- Li$_4$Cu$_3$CrO$_8$ [R$\bar{3}$m]: DFT-r2SCAN magnetic moment per atom 0.00 μB per atom
- monoclinic Sb2SSeTe [P21/m, #11]: PBEsol+D3(BJ) (remark: doubtful: the gap is so narrow that the bands may be crossed or inverted) calculated energy band gap 0.08 eV
- In4NP2As [R3m], at 6 GPa: DFT-PBEsol min. optical phonon freq. at Γ (imag. as negative) 27.46 1/cm
- RhPt3Zn [Cmcm]: DFT-r2SCAN number of 4d electrons per rhodium atom in filled states 8.4, centroid of the occupied Rh 4d PDOS (E$_F$ = 0) -2.55 eV, number of 5d electrons per platinum atom in filled states 9.0, centroid of the occupied Pt 5d PDOS (E$_F$ = 0) -3.49 eV, number of 3d electrons per zinc atom in filled states 10, centroid of the occupied Zn 3d PDOS (E$_F$ = 0) -7.21 eV
- (10$\bar{1}$2)-oriented Ca$_2$YS$_3$ surface [P$\bar{3}$m1]: r2SCAN+rVV10 specific surface energy 0.73 J/m²
- RbLiV$_2$O$_6$ [C2/c]: DFT-r2SCAN electron effective mass for density of states calculations 5.5 m₀, effective conduction band density of states (300 K) 3.2e+20 per cm³, energy offset of the second conduction band from the first 0.01 eV, hole mass 9.4 m₀, density of states effective mass of holes 11 m₀, hole effective density of states (Nv) at 300 K 9e+20 per cm³
- Ca2Ag4In3 [P-3m1]: DFT-r2SCAN bare conduction-electron plasma energy E$_p$ 5.09 eV, minimum unscreened plasma energy over polarizations 3.91 eV, lowest-energy plasmon 10.36 eV, localized surface plasmon resonance quality factor −ε$_1$/ε$_2$ at 633 nm 1.1, fraction of incident sunlight absorbed by an opaque specimen 27 %, visible light transmittance of a 10 nm film 26 %
- Mn$_2$Ni$_3$Ag [P4/mmm]: DFT-PBEsol (remark: without LO-TO splitting) highest-frequency Γ mode without LO–TO splitting 277 1/cm
- MgAu$_2$ZnAl [P3m1]: DFT-r2SCAN CIELAB lightness L* 79, redness (a*) -1, color parameter b* -4, chroma (C*$_{ab}$) 4
- Zr3Cu2AuAl3 [P-62m]: rMS-RPBEl formation energy from the elements -0.55 eV atom⁻¹
- NaScTe$_2$ [P$\bar{3}$m1]: PET-OMAD-S (machine-learned potential) mean atomic volume 28.1 Å³ per atom
- Y8GeTe3S3 [R-3m]: r2SCAN+rVV10 interband ε$_2$ averaged over 800–2500 nm 18
- non-crystalline Ge$_{10}$In$_{13}$Se$_{61}$Te$_{16}$: r2SCAN+rVV10 (remark: a learned potential made the glass) mass density ρ$_m$ 4.92 g/cm^3
- nickel(IV) oxide [P6$_3$mc], temp. 600 K: r2SCAN+U+rVV10 third-order force as a percentage of the second-order force for classical thermal displacements 16, % of heat-carrying phonon scattering from 4ph processes 8, percent of lattice heat conduction due to interband phonon tunneling 0.00
- Ni$_2$PtSe$_4$ [P$\bar{1}$]: DFT-r2SCAN optical dielectric constant (real part, 633 nm) -1.4, imaginary relative permittivity (2nk) at 633 nm 17
- CoSb3 [Im-3], at 300 K: DFT-r2SCAN κ$_L$ (isotopically pure) 13 W/(m·K), volumetric specific heat at constant volume 1.69 MJ/(m³ K), anharmonic phonon linewidth as a percentage of phonon frequency (weighted by heat capacity) 0.35, third-order force as a percentage of the second-order force for classical thermal displacements 14
- Al$_2$(CN$_2$)$_3$ [R$\bar{3}$c], aluminum antisite on the nitrogen site: r2SCAN with HSE06 band edges (remark: further charges may be stable) spectral width of the emission at T = 300 K (h⁺ capture, initial q = +3) 0.79 eV
- CuBSeS [I2$_1$2$_1$2$_1$]: DFT-r2SCAN E(VB) − E(VB−1) 0.09 eV
- Ca$_2$Bi$_2$O$_7$ [P3$_1$21]: DFT-r2SCAN (remark: no self-trapped carrier was found) electron self-trapping energy 0.00 eV
- (130)-oriented Zr$_4$InN$_2$ surface [Cmcm]: the study of adsorption in HSE06+D4 (starting from r2SCAN's structures) E$_{ads}$(H) from HSE06+D4 -1.50 eV, E$_{ads}$(N) from HSE06+D4 -2.62 eV, HSE06+D4 adsorption energy difference (H minus N) 1.12 eV
- KSrF$_3$ [Pnma]: DFT-r2SCAN average Bader volume of K 20.4 Å3, average Bader volume of Sr 17.1 Å3, average Bader volume of F 18.9 Å3
- ErPt$_3$ on InGaP$_2$(110): DFT-r2SCAN γ$_{int}$ -0.01 J/m²
- VAu [P2$_1$/m]: DFT-HSE06 min. optical phonon freq. at Γ (imag. as negative) 52.10 1/cm
- MgCoRh2C [P4/mmm]: DFT-r2SCAN shear modulus G 97.6 GPa, elastic modulus (E) 251 GPa, Poisson coefficient 0.29, crystallographic density D$_x$ 8.06 g/cm^3, modulus of hydrostatic compression 195 GPa, universal anisotropic index 0.35